Computed values

## Y2GeTe (R-3m)
r2SCAN+rVV10 results
energy above hull (E_hull): 0.0 meV per atom
E_coh: 5.24 eV/atom
total DOS at the Fermi energy: 0.11 per eV per atom
bare Sommerfeld coefficient: 1.00 mJ/(mol K²)
ρ_calc: 5.72 g/cm3
formation energy with SOC: -1.427 eV/atom

## Os7Re (P-6m2)
PET-OMAD-S (machine-learned potential) results
αV/3 (300 K): 4.596 ppm/K
mode-averaged Grüneisen parameter at T = 300 K: 1.842
Cp at 300 K: 190.32 J/(mol K)
absolute entropy at 298.15 K: 254.48 J/(mol K)

## SnAu2O4 (Amm2)
PET-MAD, harmonic, on a structure that the potential relaxed and DFT didn't results
first phononic band gap edge ratio from a machine-learned interatomic potential (upper/lower, 1 when there is no gap): 1.12
vibrational zero-point energy calculated with a machine learning force field: 61.7 meV per atom
vibrational contribution to the entropy at T = 298 K (ML potential): 168.7 J/(mol K)

## a-C0.83Si0.1N0.07 (3.096 g/cc)
r2SCAN+rVV10 results
remark: a learned potential made the glass; the glass is under strong stress
vibrational entropy at 300 K: 0.649 k_B per atom
zero point energy EZP: 156 meV per atom

## Zr2HfC3 (Immm)
r2SCAN, quasi-harmonic to first order, at constant pressure, with the electrons' part, if any results
r2SCAN isobaric heat capacity at 300 K: 115.2 J/(mol K)

## ScMn2Tl3Te6 (C2/m)
r2SCAN+rVV10 results
energy above hull (E_hull): 22 meV per atom
E_coh: 3.40 eV/atom
total DOS at the Fermi energy: 0.39 per eV per atom
bare Sommerfeld coefficient: 11.0 mJ/(mol K²)
ρ_calc: 7.25 g/cm3
formation energy with SOC: -0.601 eV/atom

## RhCoTi2 (Fm-3m)
r²SCAN results
energy above hull (E_hull): 23 meV per atom
E_coh: 5.47 eV/atom
total DOS at the Fermi energy: 0.66 per eV per atom
bare Sommerfeld coefficient: 6.20 mJ/(mol K²)
ρ_calc: 7.55 g/cm3

## AlAgSiS4 (I-4)
r²SCAN results
lowest Γ-point phonon frequency excluding acoustic modes (imaginary reported as negative): 66.36 1/cm
αV/3 (300 K): 9.664 ppm/K
mode-averaged Grüneisen parameter at T = 300 K: 0.769
Cp at 300 K: 149.38 J/(mol K)
absolute entropy at 298.15 K: 189.98 J/(mol K)

## Zn2AgCu (P4/mmm)
r²SCAN results
energy above hull (E_hull): 67 meV per atom
E_coh: 2.45 eV/atom
total DOS at the Fermi energy: 0.24 per eV per atom
bare Sommerfeld coefficient: 2.24 mJ/(mol K²)
ρ_calc: 8.93 g/cm3

## Fe2VSi (Fm-3m)
r²SCAN results
energy above hull (E_hull): 0.0 meV per atom
E_coh: 5.03 eV/atom
total DOS at the Fermi energy: 0.36 per eV per atom
bare Sommerfeld coefficient: 3.40 mJ/(mol K²)
ρ_calc: 7.10 g/cm3

## MgPdF6 (P-31c)
r²SCAN results
CV at 50 K: 22.4 J/(mol K)
CV at 100 K: 68.0 J/(mol K)
CV at 200 K: 128.8 J/(mol K)
CV at 298 K: 159.2 J/(mol K)
CV at 600 K: 187.2 J/(mol K)
CV at 1000 K: 195.2 J/(mol K)

## VBaOF4 (Fdd2)
r2SCAN+U results
50 K vibrational entropy: 19.6 J/(mol K)
100 K vibrational entropy: 58.8 J/(mol K)
200 K vibrational entropy: 128.8 J/(mol K)
298 K vibrational entropy: 183.4 J/(mol K)
600 K vibrational entropy: 292.6 J/(mol K)
1000 K vibrational entropy: 378.7 J/(mol K)

## K8Bi2Se (Immm)
r2SCAN+rVV10 results
50 K vibrational entropy: 125 J/(mol K)
100 K vibrational entropy: 271 J/(mol K)
200 K vibrational entropy: 447 J/(mol K)
298 K vibrational entropy: 553 J/(mol K)
600 K vibrational entropy: 744 J/(mol K)
1000 K vibrational entropy: 883 J/(mol K)

## Ba3AlSb2O9 (P-3m1)
r²SCAN results
energy above hull (E_hull): 55 meV per atom
E_coh: 5.20 eV/atom
total DOS at the Fermi energy: 0.06 per eV per atom
bare Sommerfeld coefficient: 2.1 mJ/(mol K²)
ρ_calc: 6.78 g/cm3
formation energy with SOC: -2.507 eV/atom

## AgGe3Te4 (Imm2)
r2SCAN+rVV10 results
energy above hull (E_hull): 32 meV per atom
E_coh: 3.21 eV/atom
total DOS at the Fermi energy: 0.38 per eV per atom
bare Sommerfeld coefficient: 7.20 mJ/(mol K²)
ρ_calc: 6.76 g/cm3
formation energy with SOC: -0.029 eV/atom

## Na2Cu3Ge4O12 (P-1)
r²SCAN results
CV at 50 K: 67 J/(mol K)
CV at 100 K: 176 J/(mol K)
CV at 200 K: 317 J/(mol K)
CV at 298 K: 393 J/(mol K)
CV at 600 K: 481 J/(mol K)
CV at 1000 K: 506 J/(mol K)

## Ni7Y3B2 (R-3m)
r²SCAN results
energy above hull (E_hull): 9 meV per atom
E_coh: 5.24 eV/atom
total DOS at the Fermi energy: 0.59 per eV per atom
bare Sommerfeld coefficient: 16.6 mJ/(mol K²)
ρ_calc: 7.37 g/cm3

## a-La0.6Ti0.25Zr0.1Ta0.05O1.725
r2SCAN+rVV10 results
remark: a learned potential made the glass
vibrational entropy at 300 K: 2.75 k_B per atom
zero point energy EZP: 59.6 meV per atom

## MoIr2Si3 (Pmc21)
r²SCAN results
energy above hull (E_hull): 105 meV per atom
E_coh: 6.18 eV/atom
total DOS at the Fermi energy: 0.72 per eV per atom
bare Sommerfeld coefficient: 10.14 mJ/(mol K²)
ρ_calc: 10.81 g/cm3
formation energy with SOC: -0.519 eV/atom

## Cu2(CH4N2S)(CN)2 (P21)
r²SCAN results
50 K vibrational entropy: 34 J/(mol K)
100 K vibrational entropy: 87 J/(mol K)
200 K vibrational entropy: 181 J/(mol K)
298 K vibrational entropy: 256 J/(mol K)
600 K vibrational entropy: 420 J/(mol K)
1000 K vibrational entropy: 561 J/(mol K)

## Al2Fe3B2 (Cmmm)
r²SCAN results
50 K vibrational entropy: 2.8 J/(mol K)
100 K vibrational entropy: 21.0 J/(mol K)
200 K vibrational entropy: 74.9 J/(mol K)
298 K vibrational entropy: 123.2 J/(mol K)
600 K vibrational entropy: 228.2 J/(mol K)
1000 K vibrational entropy: 312.9 J/(mol K)

## Ta4VFe3 (I4/mmm)
PBEsol+DMFT results
electronic specific heat coefficient: 38.136 mJ/(mol K²)

## Pd2Ca2O5 (P21/c)
PET-MAD, harmonic, at constant volume, on a structure that the potential relaxed and DFT didn't results
harmonic heat capacity at 298 K by a learned potential: 176.4 J/(mol K)

## CdCs3Br5 (I4/mcm)
r2SCAN+rVV10 results
50 K vibrational entropy: 137.7 J/(mol K)
100 K vibrational entropy: 262.8 J/(mol K)
200 K vibrational entropy: 407.7 J/(mol K)
298 K vibrational entropy: 495.9 J/(mol K)
600 K vibrational entropy: 651.6 J/(mol K)
1000 K vibrational entropy: 765.9 J/(mol K)